Within r²SCAN, Li2Mg3SnTe2 in No. 156 is found to have a density of 3.51 g/cm³, an energy above competing phases of 31 meV/atom and a cohesive energy of 2.79 eV/atom.
Within LDA, an atomically thin sheet of ScBiSe2Te (parallel bilayer, Te-on-Se stacking) is found to have a binding energy of the two layers of 0.163 J/m².